MgAgAs-type TmAuSn, electrons as charge carriers
functional: HSE06
Seebeck coefficient at 300 K (doping 1e+18 per cm³): -199 μV/K
Seebeck coefficient at 300 K (doping 1e+19 per cm³): -311 μV/K
Seebeck coefficient at 300 K (doping 1e+20 per cm³): -135 μV/K
Seebeck coefficient at 300 K (doping 1e+21 per cm³): -31 μV/K

Ca4SeS3 [P4/mmm], electrons
functional: HSE06 with spin–orbit coupling
Seebeck coefficient at 300 K (doping 1e+18 per cm³): -494 μV/K
Seebeck coefficient at 300 K (doping 1e+19 per cm³): -298 μV/K
Seebeck coefficient at 300 K (doping 1e+20 per cm³): -123 μV/K
Seebeck coefficient at 300 K (doping 1e+21 per cm³): -31 μV/K

copper selenophosphate [I-42m, no. 121], free holes
functional: HSE06 with spin–orbit coupling
Seebeck coefficient at 300 K (doping 1e+18 per cm³): 502 μV/K
Seebeck coefficient at 300 K (doping 1e+19 per cm³): 311 μV/K
Seebeck coefficient at 300 K (doping 1e+20 per cm³): 146 μV/K
Seebeck coefficient at 300 K (doping 1e+21 per cm³): 55 μV/K

Au2B2SeS3 [C2, no. 5], electrons as charge carriers
functional: r²SCAN with spin–orbit coupling
Seebeck coefficient at 300 K (doping 1e+18 per cm³): -339 μV/K
Seebeck coefficient at 300 K (doping 1e+19 per cm³): -157 μV/K
Seebeck coefficient at 300 K (doping 1e+20 per cm³): -55 μV/K
Seebeck coefficient at 300 K (doping 1e+21 per cm³): -53 μV/K

n = 2 Ruddlesden–Popper Ba3Hf2S7, electrons as charge carriers
functional: HSE06 with spin–orbit coupling
Seebeck coefficient at 300 K (doping 1e+18 per cm³): -414 μV/K
Seebeck coefficient at 300 K (doping 1e+19 per cm³): -219 μV/K
Seebeck coefficient at 300 K (doping 1e+20 per cm³): -75 μV/K

LaSi3N5 [P212121, no. 19], free holes
functional: HSE06 with spin–orbit coupling
Seebeck coefficient at 300 K (doping 1e+18 per cm³): 615 μV/K
Seebeck coefficient at 300 K (doping 1e+19 per cm³): 419 μV/K
Seebeck coefficient at 300 K (doping 1e+20 per cm³): 237 μV/K
Seebeck coefficient at 300 K (doping 1e+21 per cm³): 108 μV/K

Ca2MgBi2 [Cmc21, no. 36], electrons as charge carriers
functional: HSE06 with spin–orbit coupling
Seebeck coefficient at 300 K (doping 1e+18 per cm³): -372 μV/K
Seebeck coefficient at 300 K (doping 1e+19 per cm³): -192 μV/K
Seebeck coefficient at 300 K (doping 1e+20 per cm³): -56 μV/K

SrSn4Te5 [Immm], holes
functional: r²SCAN with spin–orbit coupling
remark: The undoped crystal's own electrons and holes change the coefficient by 10 μV/K or more up to 10¹⁸ per cm³ at 600 K and up to 10¹⁹ at 900 K, and the second set's often at heavier doping and lower temperature too. Those values hang on the gap, and on giving electrons and holes the same relaxation time. r2SCAN usually makes a gap too narrow. HSE06 gives these bands a gap of 0.48 eV
Seebeck coefficient at 300 K (doping 1e+18 per cm³): 247 μV/K
Seebeck coefficient at 300 K (doping 1e+19 per cm³): 114 μV/K
Seebeck coefficient at 300 K (doping 1e+20 per cm³): 93 μV/K
Seebeck coefficient at 300 K (doping 1e+21 per cm³): 27 μV/K